{"formula": "HgBeTe2", "sg": "I-42d", "case": "temperature: 300", "xc": "HSE", "HSE06 BTE lattice thermal conductivity κ_L in the best-conducting direction at 300 K [W/mK]": 2.39, "isotopically pure mean κ_L at 300 K (HSE06, BTE) [W/mK]": 2.33, "τ_4ph⁻¹/τ_tot⁻¹ for heat-carrying phonons at T = 300 K (HSE06, Boltzmann equation) [%]": 19.7, "thermal-conductivity-weighted median phonon mean free path at 300 K from HSE06 BTE calculations [nm]": 164.3, "lattice thermal conductivity along the a axis at 300 K from the Boltzmann transport equation with HSE06 [W/mK]": 2.39, "phononic thermal conductivity κ_ph parallel to the crystallographic b axis at 300 K from the BTE at the HSE06 level [W/mK]": 2.39}
{"formula": "rhombohedral SnRaF6", "sg": "R-3, No. 148", "case": "temperature: 300", "xc": "HSE", "HSE06 BTE lattice thermal conductivity κ_L in the best-conducting direction at 300 K [W/mK]": 1.19, "isotopically pure mean κ_L at 300 K (HSE06, BTE) [W/mK]": 1.08, "τ_4ph⁻¹/τ_tot⁻¹ for heat-carrying phonons at T = 300 K (HSE06, Boltzmann equation) [%]": 26.7, "thermal-conductivity-weighted median phonon mean free path at 300 K from HSE06 BTE calculations [nm]": 2.8, "lattice thermal conductivity along the a axis at 300 K from the Boltzmann transport equation with HSE06 [W/mK]": 1.03, "phononic thermal conductivity κ_ph parallel to the crystallographic b axis at 300 K from the BTE at the HSE06 level [W/mK]": 1.03}
{"formula": "AgIn5Te8", "sg": "P-42m", "xc": "HSE", "HSE06 BTE lattice thermal conductivity κ_L in the best-conducting direction at 300 K [W/mK]": 2.47}
{"formula": "rutile SnO2", "sg": "P42/mnm, No. 136", "case": "temperature: 300", "xc": "HSE", "HSE06 BTE lattice thermal conductivity κ_L in the best-conducting direction at 300 K [W/mK]": 61.13, "isotopically pure mean κ_L at 300 K (HSE06, BTE) [W/mK]": 49.44, "τ_4ph⁻¹/τ_tot⁻¹ for heat-carrying phonons at T = 300 K (HSE06, Boltzmann equation) [%]": 3.5, "thermal-conductivity-weighted median phonon mean free path at 300 K from HSE06 BTE calculations [nm]": 83.6, "lattice thermal conductivity along the a axis at 300 K from the Boltzmann transport equation with HSE06 [W/mK]": 39.68, "phononic thermal conductivity κ_ph parallel to the crystallographic b axis at 300 K from the BTE at the HSE06 level [W/mK]": 39.68, "observed": "thermal conductivity = 55 W/(m K) (rutile, in the basal plane)"}
{"formula": "Cu2ZnSnS4", "sg": "I-4", "case": "temperature: 300", "xc": "HSE", "HSE06 BTE lattice thermal conductivity κ_L in the best-conducting direction at 300 K [W/mK]": 8.91, "isotopically pure mean κ_L at 300 K (HSE06, BTE) [W/mK]": 8.59, "τ_4ph⁻¹/τ_tot⁻¹ for heat-carrying phonons at T = 300 K (HSE06, Boltzmann equation) [%]": 18.0, "thermal-conductivity-weighted median phonon mean free path at 300 K from HSE06 BTE calculations [nm]": 261.1, "lattice thermal conductivity along the a axis at 300 K from the Boltzmann transport equation with HSE06 [W/mK]": 8.33, "phononic thermal conductivity κ_ph parallel to the crystallographic b axis at 300 K from the BTE at the HSE06 level [W/mK]": 8.33, "observed": "thermal conductivity = 4.72 W/(m K) (300 K)"}
{"formula": "zeta-V2O5", "sg": "C2/m, No. 12", "case": "temperature: 300", "xc": "HSE", "HSE06 BTE lattice thermal conductivity κ_L in the best-conducting direction at 300 K [W/mK]": 6.40, "isotopically pure mean κ_L at 300 K (HSE06, BTE) [W/mK]": 4.04, "τ_4ph⁻¹/τ_tot⁻¹ for heat-carrying phonons at T = 300 K (HSE06, Boltzmann equation) [%]": 15.1, "thermal-conductivity-weighted median phonon mean free path at 300 K from HSE06 BTE calculations [nm]": 25.0, "lattice thermal conductivity along the a axis at 300 K from the Boltzmann transport equation with HSE06 [W/mK]": 2.53, "phononic thermal conductivity κ_ph parallel to the crystallographic b axis at 300 K from the BTE at the HSE06 level [W/mK]": 6.40, "observed": "V2O5 (Pmmn): thermal conductivity = 4.4 W/(m K) (298 K)"}
{"formula": "MgZn3Se4", "sg": "I-42m", "case": "temperature: 300, grain: 1", "xc": "HSE", "HSE06 BTE lattice thermal conductivity κ_L in the best-conducting direction at 300 K [W/mK]": 12.92, "isotopically pure mean κ_L at 300 K (HSE06, BTE) [W/mK]": 13.47, "τ_4ph⁻¹/τ_tot⁻¹ for heat-carrying phonons at T = 300 K (HSE06, Boltzmann equation) [%]": 15.0, "thermal-conductivity-weighted median phonon mean free path at 300 K from HSE06 BTE calculations [nm]": 148.0, "lattice thermal conductivity along the a axis at 300 K from the Boltzmann transport equation with HSE06 [W/mK]": 12.89, "phononic thermal conductivity κ_ph parallel to the crystallographic b axis at 300 K from the BTE at the HSE06 level [W/mK]": 12.89}